Within r2SCAN shifted to the HSE06 gap, ZnSbAsO6 (space group P-31c) is found to have a refractive index in the long-wavelength limit of 1.93, an optical dielectric constant of 3.73, an index of refraction n for 589 nm light of 1.96, a long-wavelength birefringence of 0.077, a birefringence Δn at 589 nm of 0.077 and an Abbe number of 41.